First-principles data

Within PET-OMat-S (machine-learned potential), Al3Co (#221) is found to have a unit-cell volume (Z = 1) of 54.34 Å³. Within PBE, Ta2RuOs (#139) is found to have a conventional cell volume of 129.0 Å³ and a number of formula units Z of 2.